Computed values

With r²SCAN, we obtain for Ag3(AsF6)F6 (P-1) a unit cell volume (Z = 1) of 225.6 Å³.

With r2SCAN+U, we obtain for NiFe5O8 (R-3m) a unit cell volume (hexagonal axes) of 448.6 Å³ and a number of atoms in the cell of 42.

With r²SCAN, we obtain for SiO2N (R-3) a unit cell volume (hexagonal axes, 144 atoms) of 2364 Å³.

With SG4, we obtain for NbTa2C2 (R-3m) a unit cell volume (hexagonal axes, 15 atoms) of 188.6 Å³.

Calculations on InGa3P4 (P-4m2) with LDA yield a unit cell volume (8 atoms) of 166.1 Å³ and a volume per atom of 20.76 Å³.

With r²SCAN, we obtain for TiO (Pm-3m) a unit cell volume of 66.84 Å³ and a number of atoms in the cell of 6.

Calculations on LuMn2Sb2 (P-3m1) with AM05+U yield a unit cell volume of 110.6 Å³, a number of formula units Z of 1 and a volume per atom of 22.12 Å³.

With r²SCAN, we obtain for AuTlPb (Fmmm) a unit cell volume (Z = 8) of 627.6 Å³ and a volume per atom of 26.15 Å³.

With r²SCAN, we obtain for BeSnAsP (Cc) a unit cell volume (Z = 4) of 336.3 Å³ and a volume per atom of 21.02 Å³.

With r2SCAN+D3(BJ)-ATM, we obtain for NOClF4 (I4cm) a unit cell volume of 392.0 Å³ and a number of atoms in the cell of 28.

Calculations on Pd14GaSn (P4/mmm) with r²SCAN yield a unit cell volume (Z = 1) of 241.9 Å³.

With r2SCAN+rVV10, we obtain for Y3MgIn2 (P-3m1) a unit cell volume of 157.6 Å³ and a number of formula units Z of 1.